Computed values

Nb5CoZn4 (P4/mmm) | DFT-HSE06 | volume of the conventional unit cell 157.7 Å³ | number of formula units Z 1
ThCu₅ (F4̄3m) | DFT-r2SCAN | unit cell volume 359.3 Å³ | number of atoms in the cell 24
CoBi₂O₆ (P3̄1m) | PET-OMat-S (machine-learned potential) | conventional cell volume 119.4 Å³ | number of atoms in the cell 9
NaHTe (P2₁/m) | DFT-HSE06 | unit cell volume (6 atoms) 146.0 Å³ | volume per atom 24.33 Å³
Pd6PtAu5 (Cmmm) | DFT-r2SCAN | unit cell volume (Z = 2) 383.5 Å³
Na₂HF (P4/mmm) | DFT-PBEsol | volume of the conventional unit cell 51.73 Å³ | number of formula units Z 1
ScPd₅P (P4/mmm) | DFT-r2SCAN | unit cell volume (Z = 1) 107.5 Å³ | volume per atom 15.35 Å³
HfTiBS (P6₃mc) | mBEEF | unit cell volume (Z = 2) 115.3 Å³
InFe₃O₆ (C2/m) | PBE+U | unit cell volume (Z = 2) 247.6 Å³
Cs₃Cl₂Br (P3̄m1) | PET-OMat-S+D3(BJ) (machine-learned potential) | volume of the conventional unit cell 265.6 Å³ | number of formula units Z 1
rocksalt InAs (Fm3̄m) | DFT-PBEsol | volume of the conventional unit cell (8 atoms) 180.4 Å³ | volume per atom 22.55 Å³
Mn2Au3 (I4/mmm) | DFT-r2SCAN | unit cell volume (10 atoms) 166.6 Å³